Calculated properties

trigonal Cl1 O2 Pu2 (space group P-3m1, trigonal) by r2SCAN => modulus of the Pu atomic spin moment with SO coupling 4.37 μ_B